Simulation summary

When a neutral Ti-on-Sr antisite in SrCuTiH6 [F-43m] (36-atom cell, from the pure elements) is calculated with r²SCAN (remark: doubtful: it includes the strain energy of another functional's geometry), the formation energy is 0.86 eV. We ran r2SCAN+U on a neutral H vacancy in NaFe3(SO4)2(OH)6 [C2, no. 5] (site 4c at 0.01 0.28 0.69, H-rich) and found that its formation energy is 2.69 eV. We ran SOGGA on a neutral As vacancy (site 4 of 4) in InGa4NAs4 [Cm] (30-atom cell, from the pure elements) (remark: doubtful: it includes the strain energy of another functional's geometry) and found that its formation energy is 2.39 eV. When a neutral As antisite on the P site in B2PAs [Cm, no. 8] (under +1.2% of biaxial strain in the (10-10) plane ({211} on the underlying cubic axes), 36-atom cell, from the pure elements) is calculated with vdW-DF3-opt2 (remark: doubtful: it includes the strain energy of another functional's geometry), the formation energy is 0.72 eV.